DFT results

Formula	Space group	System	Theory	Remark	Result	experiment
ZrHfSi$_2$	Amm2, no. 38	-	DFT-r2SCAN	-	principal component of the electric field gradient at the hafnium site -4.80 ×10²¹ V/m²; EFG asymmetry (Hf) 0.16; magnitude of the Hf quadrupole coupling constant 391 MHz; frequency of the uppermost Hf NQR line 83.6 MHz; principal component of the electric field gradient at the zirconium site -1.71 ×10²¹ V/m²; EFG asymmetry (Zr) 0.11	-
AlRh$_6$Ti	P4/mmm, no. 123	-	DFT-r2SCAN	-	λ$_{dip}$ (reflectance) 480 nm; reflectivity at the bottom of the spectral dip 64 %	-
Pb$_4$SrSe$_5$	Immm, no. 71	-	r²SCAN+rVV10	-	electron effective mass m* 0.35 mₑ	-
TlI$_3$	P$\bar{3}$c1, no. 165	-	HSE06, on the structure from r²SCAN+rVV10, of the electrons alone, at long wavelengths	-	optical birefringence from the HSE06 hybrid functional 0.103; HSE06 refractive index 2.598	-
Ba2ZnGe2OS6	P-421m	-	DFT-r2SCAN	-	constant-volume specific heat capacity at 298 K 0.385 J/g·K	-
Ir$_3$CaP$_2$	C2/m, no. 12	iridium-193 Mössbauer spectra	DFT-r2SCAN	-	mean isomer shift δ with respect to metallic iridium -0.59 mm/s	-
MgLi$_2$I$_4$	Cmmm, no. 65	-	optB88-vdW	-	formation enthalpy -1.51 eV/atom	-
GaCo$_6$Sc$_{12}$	Im$\bar{3}$, no. 204	-	DFT-r2SCAN	metallic, and in good metals electrons carry most of the heat	bulk modulus divided by modulus of rigidity 1.87; longitudinal acoustic velocity 5.39 km/s; sound velocity v$_T$ (shear mode) 3.01 km/s; v$_m$ 3.35 km/s; θ$_{Debye}$ 376 K; theoretical minimum κ$_L$ 0.90 W/(m·K)	-
V2RuAg	P4/mmm	-	DFT-r2SCAN	the magnetic order is undecided	largest atom-resolved magnetic moment 1.41 μ_B; magnetization 0.34 T; magnitude of the spin polarisation of the Fermi-level density of states 39 %; FM stabilisation energy against the most favourable competing order 0.0 meV per magnetic atom	-
VNpPaO$_6$	P$\bar{3}$1c, no. 163	-	r²SCAN shifted to the HSE06 gap	-	long-wavelength limit of the optical refractive index n$_∞$ 2.25; ε$_∞$ 5.08; refractive index at 589 nm 2.41; optical birefringence (λ → ∞) 0.089; birefringence Δn at 589 nm 0.089; photon energy at which the direct absorption coefficient reaches 1 μm⁻¹ 2.50 eV	-
In$_2$RaPo$_4$	I422, no. 97	-	r²SCAN+rVV10 shifted to the HSE06 gap	-	long-wavelength limit of the optical refractive index n$_∞$ 3.08; ε$_∞$ 9.51; refractive index at 589 nm 4.45; optical birefringence (λ → ∞) 0.387; birefringence Δn at 589 nm 0.700; photon energy at which the direct absorption coefficient reaches 1 μm⁻¹ 1.70 eV	-
HoMoO4Cl	C2/m	-	DFT-r2SCAN	-	ω$_{max}$ 1005 cm-1; highest LO phonon frequency at Γ 1004 cm-1; average phonon wavenumber 333 cm-1; Θ$_D$ from the first moment of the phonon DOS 639 K; largest phonon band gap 340 cm-1; zero-point energy 62.0 meV per atom	-
Nb$_3$Mg$_5$O$_{12}$	R3c, no. 161	(01$\bar{1}$2) facet	DFT-PBEsol	-	surface energy γ 1.15 J/m^2	-
Pt$_2$Mg	I4$_1$/amd, no. 141	-	DFT-r2SCAN	-	5d-projected local density of states at the Fermi level per eV per platinum atom 0.36	-
F-43m CdS(110) on F-43m GaAs(110)	-	-	r²SCAN+rVV10 with HSE06 band edges	-	VBO (CdS − GaAs) -1.43 eV; CBO (CdS − GaAs) -0.62 eV	-
CuLa$_2$RbS$_4$	Cmcm, no. 63	-	r²SCAN+rVV10	-	m*$_h$,a 1.3 mₑ; hole mass parallel to the c-axis 5.5 mₑ; m$_h$* along b 24 mₑ	-
AlPt$_2$Pd$_3$	Cmmm, no. 65	-	DFT-r2SCAN	-	interband contribution to ε$_2$ at 3 eV 11; interband contribution to ε$_2$ at 5 eV 4.8	-
Zn$_{17}$Ce$_2$	R$\bar{3}$m, no. 166	-	DFT-r2SCAN	-	average partial charge on cerium by Bader partitioning 1.38 e; average partial charge on zinc by Bader partitioning -0.16 e	-
tetragonal Nb$_5$Se$_4$ (110) on monoclinic B$_4$C (010)	-	-	r²SCAN+rVV10	-	shortest nearest-neighbor distance across the interface 2.03 Å	-
Sc$_3$Sb$_2$Te	-	(010)-oriented slab, about 12 Å thick ({110} on the underlying cubic axes)	SOGGA	-	D(E) averaged from about 0.2 eV below to about 0.2 eV above E$_F$ 0.656 states/eV per atom	-
C12H28Cl2CuN4O2	P-1	-	r²SCAN+rVV10	-	number of electrons in occupied 2p states per C atom 2.8; occupied C 2p band centre relative to the VBM -5.95 eV; number of electrons in occupied 2p states per O atom 4.2; occupied O 2p band centre relative to the VBM -4.38 eV; number of electrons in occupied 3p states per Cl atom 5.7; occupied Cl 3p band centre relative to the VBM -2.10 eV	-
NpOBr	R-3m	-	r²SCAN+rVV10	-	maximum spin moment within an atomic sphere 3.30 μ_B	-
TiAu2	I4/mmm	-	r²SCAN, corrected for spin-orbit coupling	-	formation enthalpy -0.52 eV/atom	-
Sc6Mg2CO	Fm-3m	-	DFT-r2SCAN	metallic, and in good metals electrons carry most of the heat	bulk modulus divided by modulus of rigidity 1.62; longitudinal acoustic velocity 7.25 km/s; sound velocity v$_T$ (shear mode) 4.22 km/s; v$_m$ 4.68 km/s; θ$_{Debye}$ 524 K; theoretical minimum κ$_L$ 1.2 W/(m·K)	-
Al$_3$Ga$_2$Hf$_2$	C2/m, no. 12	-	DFT-r2SCAN	-	elastic shear modulus 82.5 GPa; E 201 GPa; Poisson ratio 0.22; mass density 8.02 g/cm³; bulk modulus (K) 119 GPa; elastic anisotropy (universal index) 0.34	-
monolayer HfNI stacked on monolayer WTeS	-	-	r²SCAN+rVV10 with HSE06 band edges	this method failed a lab check: barrier for holes	VBO (WTeS − HfNI) -0.783 eV	-
CoNiCuS4	Imma	-	DFT-r2SCAN	-	bare conduction-electron plasma energy E$_p$ 1.52 eV; lowest unscreened intraband plasma energy over electric-field directions 1.44 eV; lowest plasmon energy 21.64 eV; solar absorptance of an opaque sample 53 %; light transmittance τ$_v$ of a 10 nm layer 26 %; width of the hyperbolic region 0.00 eV	-
matlockite-type BaHBr	-	-	r²SCAN+rVV10	-	mass density 4.85 g/cm³; formation energy with respect to competing phases -50 meV per atom; E$_{coh}$ per atom 3.71 eV/atom	density 4.73 g/cm³ (PbClF type, 298 K)
Cu4Au2Al	Cmmm	-	DFT-r2SCAN	-	D(E$_F$) 0.34 per eV per atom	-
Sr2MgIr4Ga3	P-4m2	-	DFT-r2SCAN	-	principal component of the electric field gradient at the strontium site -0.46 ×10²¹ V/m²; EFG asymmetry (Sr) 0.18; magnitude of the Sr quadrupole coupling constant 3.40 MHz; frequency of the uppermost Sr NQR line 0.566 MHz; principal component of the electric field gradient at the magnesium site 0.24 ×10²¹ V/m²; EFG asymmetry (Mg) 0.00	-
Zn$_2$Cd$_3$Se$_3$STe	Cm, no. 8	-	SevenNet-l3i5 (machine-learned potential)	-	S-wave velocity of the polycrystalline material 1.787 km/s; Debye temperature from elastic wave velocities 197.9 K	-
AlIr$_7$	I4/mmm, no. 139	-	SevenNet-l3i5 (machine-learned potential)	-	modulus of rigidity (Hill average) 109.8 GPa; VRH-averaged elastic modulus E 297.5 GPa; single-crystal elastic constant C11 437.1 GPa; single-crystal elastic constant C12 310.7 GPa; single-crystal elastic constant C13 287.7 GPa; single-crystal elastic constant C33 436.8 GPa	-